Calculated properties

* γ′-Ni3Al, Zn at the Ni position, 1-in-24 replacement: r²SCAN electronic density of states near the Fermi level (within about 0.4 eV) 0.610 states/eV per atom, spin polarisation near the Fermi level -45.56 %, total magnetic moment per cell 5.552 μ_B, highest spin magnetic moment among all atomic sites 0.389 μ_B
* CoCu7 (Fmmm, #69): LDA electronic density of states near the Fermi level (within about 0.4 eV) 0.645 states/eV per atom, highest spin magnetic moment among all atomic sites 1.249 μ_B
* MnFe4Pt3Ni4 (Pmmm): optB88-vdW electronic density of states near the Fermi level (within about 0.4 eV) 0.897 states/eV per atom, spin polarisation near the Fermi level -47.88 %, highest spin magnetic moment among all atomic sites 3.300 μ_B
* CaPd3Ge2 (P63/mmc, #194), neutral Pd vacancy defect (7-fold site), supercell size: 36 atoms: r²SCAN electronic density of states near the Fermi level (within about 0.4 eV) 0.430 states/eV per atom
* Ca6Mg2CN (P4/mmm, #123), m/n superlattice, m = 2, n = 2: r²SCAN electronic density of states near the Fermi level (within about 0.4 eV) 0.773 states/eV per atom
* CaCuBN (P4/nmm, #129), neutral B vacancy defect, supercell size: 32 atoms: HISS electronic density of states near the Fermi level (within about 0.4 eV) 0.202 states/eV per atom
* ordered TiS0.5Te1.5 (Pm, #6), Sb at the Te position (site 2 of 3), 1-in-12 replacement: rVV10 electronic density of states near the Fermi level (within about 0.4 eV) 0.515 states/eV per atom
* ScHf2Zr4Ti (P4/mmm, #123), neutral Sc-on-Hf antisite (next to 4 Ti and 8 Zr), supercell size: 32 atoms: HSE06 electronic density of states near the Fermi level (within about 0.4 eV) 1.119 states/eV per atom
* PdCoIn4 (P4/mmm, #123): r²SCAN+rVV10 electronic density of states near the Fermi level (within about 0.4 eV) 0.570 states/eV per atom
* La2Rh3GaSi4 (P-4m2, #115), neutral Si vacancy defect (site 3 of 3), supercell size: 30 atoms: HSE06 electronic density of states near the Fermi level (within about 0.4 eV) 0.444 states/eV per atom
* BaBiO3 (P-1): HISS+SOC electronic density of states near the Fermi level (within about 0.4 eV) 0.001 states/eV per atom
* MnNi2Zn (P4/mmm, #123): PBEsol electronic density of states near the Fermi level (within about 0.4 eV) 0.488 states/eV per atom, spin polarisation near the Fermi level -12.86 %, highest spin magnetic moment among all atomic sites 3.439 μ_B
* Zr3Ge3Ta2C2 (Fmmm, #69): PBEsol electronic density of states near the Fermi level (within about 0.4 eV) 0.738 states/eV per atom, GH 38.94 GPa, Hill Young's modulus EH 106.7 GPa, highest Γ-point phonon frequency of the simulation cell 633.0 cm-1, Poisson's ratio νH in the Hill approximation 0.370, longitudinal wave velocity of the polycrystalline aggregate 4.585 km/s
* PbSi2 (P2/m), on the lattice of SnSi2: LDA electronic density of states near the Fermi level (within about 0.4 eV) 0.183 states/eV per atom
* W2Mo2GeSi7 (P4mm): SOGGA electronic density of states near the Fermi level (within about 0.4 eV) 0.145 states/eV per atom
* Si3CSn2 (Cm): MS-B86bl electronic density of states near the Fermi level (within about 0.4 eV) 0.075 states/eV per atom